First-principles data

Sc$_{6}$C$_{2}$SeS$_{3}$ [#12] was studied in r²SCAN, where its formation energy relative to the convex hull equals 25 meV atom⁻¹, its E$_{coh}$ equals 5.93 eV per atom, its total DOS at the Fermi energy equals 0.33 per eV per atom, its bare electronic specific heat coefficient γ equals 9.2 mJ/(mol K²) and its density equals 3.92 g/cm^3.